Within r2SCAN, a dilute solid solution of gallium in alpha-MoGe2 is found to have a Ga solution enthalpy of -0.02 eV, a heat of solution of gallium at its solubility limit of 0.18 eV, a volume change per Ga solute atom of 0.0 Å^3 and a ΔH_sol(saturation) − ΔH_sol(elemental reference) of 0.19 eV.